Calculated properties

- TcOs (P-6m2): r²SCAN mean Bader basin volume (Tc) 13.1 Å³, mean Bader basin volume (Os) 15.0 Å³
- UB12H12 (P31c): r²SCAN mean Bader basin volume (U) 22.3 Å³, mean Bader basin volume (B) 6.5 Å³, mean Bader basin volume (H) 9.8 Å³
- C12H25Cl3CuN4 (R3): r²SCAN+rVV10 mean Bader basin volume (N) 8.7 Å³, mean Bader basin volume (H) 5.8 Å³, mean Bader basin volume (Cu) 11.4 Å³, mean Bader basin volume (C) 7.8 Å³, mean Bader basin volume (Cl) 31.3 Å³
- Y5GeAs4 (I4/m): r²SCAN mean Bader basin volume (Y) 15.8 Å³, mean Bader basin volume (Ge) 34.3 Å³, mean Bader basin volume (As) 33.7 Å³
- Ba2ZnFeO6 (Fm-3m): r²SCAN+U mean Bader basin volume (Ba) 20.3 Å³, mean Bader basin volume (Zn) 8.4 Å³, mean Bader basin volume (Fe) 6.4 Å³, mean Bader basin volume (O) 11.8 Å³
- Y2RhGe2 (P4/mbm): r²SCAN mean Bader basin volume (Y) 15.7 Å³, mean Bader basin volume (Rh) 24.5 Å³, mean Bader basin volume (Ge) 21.9 Å³
- Mg2FeTaO6 (P2_1/m): r²SCAN+U mean Bader basin volume (Mg) 5.0 Å³, mean Bader basin volume (Fe) 7.5 Å³, mean Bader basin volume (Ta) 8.8 Å³, mean Bader basin volume (O) 12.9 Å³
- Y2CoIn (P4/mmm): r²SCAN mean Bader basin volume (Y) 17.1 Å³, mean Bader basin volume (Co) 25.4 Å³, mean Bader basin volume (In) 33.2 Å³
- MnSe (Amm2): r²SCAN mean Bader basin volume (Mn) 13.7 Å³, mean Bader basin volume (Se) 33.9 Å³
- V2O2(AsO4) (P2_12_12_1): r²SCAN+U mean Bader basin volume (V) 7.5 Å³, mean Bader basin volume (As) 7.5 Å³, mean Bader basin volume (O) 12.8 Å³
- CuSn2 (Pnma): r²SCAN mean Bader basin volume (Cu) 14.8 Å³, mean Bader basin volume (Sn) 24.7 Å³
- Y6IrBr10 (P-1): r²SCAN+rVV10 mean Bader basin volume (Y) 16.1 Å³, mean Bader basin volume (Ir) 38.6 Å³, mean Bader basin volume (Br) 38.6 Å³